r2SCAN+U run on orthorhombic Sr8Y3Cu8GaNb4O32 (Imm2) finished: conventional cell volume (112 atoms) = 1378 Å³
r²SCAN run on monoclinic Na2SrZnSb2 (P21/m) finished: volume of the unit cell (12 atoms) = 337.4 Å³, volume per atom = 28.12 Å³
r²SCAN run on rhombohedral AgAuF6 (R-3m) finished: unit cell volume (hexagonal axes, 24 atoms) = 315.6 Å³, volume per atom = 13.15 Å³
GGA-PBE run on Fe5CoSi5 (C2/m) finished: unit cell volume = 503.8 Å³, number of atoms in the cell = 44
r²SCAN run on cubic RhSbSe (P213) finished: volume of the unit cell = 241.3 Å³, number of atoms in the cell = 12, volume per atom = 20.11 Å³
r²SCAN run on monoclinic FeB3 (C2/m) finished: unit-cell volume = 124.0 Å³, number of formula units Z = 4
PET-OMat-S (machine-learned potential) run on orthorhombic YCoMn (Pmma) finished: cell volume V = 105.0 Å³, number of atoms in the cell = 6
GGA-PBEsol run on tetragonal YbGa2Al2 (I4/mmm) finished: cell volume V = 187.1 Å³, number of formula units Z = 2
r²SCAN run on tetragonal SrCu2AlSe4 (I-42m) finished: unit cell volume (16 atoms) = 363.7 Å³, volume per atom = 22.73 Å³
MACE-MPA-0 (machine-learned potential) run on TiMoN2 (R-3m) finished: cell volume (hexagonal axes) = 118.9 Å³, number of formula units Z = 3
PET-OMat-S (machine-learned potential) run on rhombohedral Cu4SnSb10 (R3m) finished: conventional cell volume (hexagonal axes, Z = 3) = 1479 Å³, volume per atom = 32.86 Å³
r2SCAN+U run on orthorhombic Sr2Fe2O5 (Pbam) finished: conventional cell volume (18 atoms) = 233.5 Å³
revTPSS run on cubic Mg6SnPbNF (F-43m) finished: volume of the conventional unit cell (40 atoms) = 706.8 Å³, volume per atom = 17.67 Å³
rigid-ion Morse (force field) run on trigonal BaAl2Ti2O8 (P-3) finished: cell volume (13 atoms) = 208.1 Å³, volume per atom = 16.01 Å³
r2SCANh run on monoclinic CdP4 (P21/c) finished: cell volume V = 206.1 Å³, number of formula units Z = 2, volume per atom = 20.61 Å³
GGA-PBEsol run on MgRuO4 (I41/a) (remark: doubtful) finished: unit-cell volume = 252.3 Å³, number of formula units Z = 4, volume per atom = 10.51 Å³